First-principles data

Formula & experiment & Functional & Result \\
\hline
P63mc PbI2(0001) [4H polytype] on R-3m CsICl2(01-12), fit 2 & - & r²SCAN+rVV10 with HSE06 band edges & valence band lineup (PbI2 measured from CsICl2) 0.203 eV; conduction band lineup (PbI2 measured from CsICl2) -0.804 eV \\
SrBiO3(010)/orthorhombic strontium zirconate (001) heterojunction & - & r²SCAN+rVV10 with HSE06 band edges & valence band lineup (SrBiO3 measured from SrZrO3) 1.82 eV; conduction band lineup (SrBiO3 measured from SrZrO3) -2.40 eV \\
copper zinc germanium sulfide (110)/lanthanum gallate (001) heterojunction & - & r²SCAN+rVV10 with HSE06 band edges & valence band lineup (Cu2ZnGeS4 measured from LaGaO3) 2.78 eV; conduction band lineup (Cu2ZnGeS4 measured from LaGaO3) -1.06 eV \\
copper gallium diselenide (110)/germanium(110) heterojunction & the interface of Ge with CuGaSe2: valence band offset 0.62 eV (Ge's edge is the higher, amorphous Ge on fractured CuGaSe2, photoemission) & r²SCAN+rVV10 & valence band lineup (CuGaSe2 measured from Ge) -0.48 eV \\
indium niobate (010)/zinc oxide (10-10) heterojunction & - & r²SCAN+rVV10 with HSE06 band edges & valence band lineup (InNbO4 measured from ZnO) -1.02 eV; conduction band lineup (InNbO4 measured from ZnO) 1.32 eV \\
R-3m GeSb2Te4(0001) on I41/amd TiO2(101) & - & r²SCAN+rVV10 with HSE06 band edges & valence band lineup (GeSb2Te4 measured from TiO2) 3.40 eV \\
trigonal silica(10-10)/CaGeN2(100) heterojunction & - & r²SCAN+rVV10 with HSE06 band edges & valence band lineup (SiO2 measured from CaGeN2) -2.47 eV; conduction band lineup (SiO2 measured from CaGeN2) 1.38 eV \\
magnesium boron nitride (10-12)/germanium monosulfide (100) heterojunction & - & r²SCAN+rVV10 with HSE06 band edges & valence band lineup (Mg3BN3 measured from GeS) -0.98 eV; conduction band lineup (Mg3BN3 measured from GeS) -0.09 eV \\